Calculations on tetragonal MnFe2Ru (I4/mmm) with r²SCAN yield a cell volume V (Z = 2) of 102.3 Å³.
With GGA-PBEsol, we obtain for tetragonal Ca2TiSnO6 (P4/mmm) a cell volume V (Z = 1) of 121.9 Å³.
Calculations on tetragonal FrReO4 (I4_1/a) with r²SCAN yield a cell volume V (Z = 4) of 543.1 Å³.
Calculations on orthorhombic Rb2TcO4 (Pnma) with r²SCAN yield a cell volume V (28 atoms) of 561.4 Å³ and a volume per atom of 20.05 Å³.
With LDA, we obtain for cubic RhTi3 (Pm-3m) a cell volume V (Z = 1) of 60.07 Å³ and a volume per atom of 15.02 Å³.
Calculations on trigonal Ag2Co7Sn2Bi (P3m1) with GGA-PBE yield a cell volume V (12 atoms) of 175.1 Å³.
Calculations on TiMoCN (R3m) with r²SCAN yield a cell volume V (hexagonal axes, Z = 3) of 120.4 Å³.
With r²SCAN, we obtain for SrCaPd2In (Cc) a cell volume V of 488.6 Å³ and a number of formula units Z of 4.
With SevenNet-0 (machine-learned potential), we obtain for orthorhombic Pt3Ir2Al (Cmmm) a cell volume V (Z = 4) of 355.0 Å³ and a volume per atom of 14.79 Å³.
With r²SCAN, we obtain for Mn2Pt9Cu (P4/mmm) a cell volume V of 177.2 Å³ and a number of atoms in the cell of 12.
With GGA-PBEsol, we obtain for monoclinic TiTaSi4 (P2/c) a cell volume V (12 atoms) of 168.5 Å³.
With GGA-PBEsol, we obtain for orthorhombic Sc5SbAs4 (Immm) a cell volume V (20 atoms) of 414.4 Å³.
With r²SCAN+rVV10, we obtain for monoclinic CuFe2S6 (P2_1/c) a cell volume V of 257.8 Å³ and a number of formula units Z of 2.
With r²SCAN+rVV10, we obtain for hexagonal K4CrSe2Cl3 (P6_3/mmc) a cell volume V (20 atoms) of 529.6 Å³ and a volume per atom of 26.48 Å³.
Calculations on rhombohedral Na2SnTeO6 (R3) with MACE-MPA-0 (machine-learned potential) yield a cell volume V (hexagonal axes) of 408.4 Å³ and a number of formula units Z of 3.
Calculations on tetragonal DyRu2P2 (I4/mmm) with r²SCAN yield a cell volume V of 154.6 Å³, a number of formula units Z of 2 and a volume per atom of 15.46 Å³.
Calculations on tetragonal Mn14RuCo (P4/mmm) with MACE-MPA-0 (machine-learned potential) yield a cell volume V of 182.6 Å³ and a number of atoms in the cell of 16.
With AM05, we obtain for trigonal KAgPbF6 (P312) a cell volume V of 177.5 Å³ and a number of formula units Z of 1.
With LDA, we obtain for rhombohedral In2Al3As2Sb3 (R3m) a cell volume V (hexagonal axes) of 841.2 Å³, a number of formula units Z of 3 and a volume per atom of 28.04 Å³.
Calculations on orthorhombic HfRhCuSi2 (F222) with PET-MAD-S 1.6 (machine-learned potential) yield a cell volume V of 288.9 Å³, a number of atoms in the cell of 20 and a volume per atom of 14.44 Å³.
Calculations on CrHf14ZrO32 (P1) with r²SCAN yield a cell volume V of 547.2 Å³ and a number of atoms in the cell of 48.
Calculations on hexagonal YZrCu2Al2 (P-6m2) with r²SCAN+SOC yield a cell volume V (Z = 1) of 110.4 Å³.
With r²SCAN, we obtain for monoclinic Y3PtGe3 (C2/m) a cell volume V of 599.2 Å³ and a number of atoms in the cell of 28.
Calculations on tetragonal Ba4AsTe2I (I4/mmm) with LAK yield a cell volume V (16 atoms) of 713.2 Å³.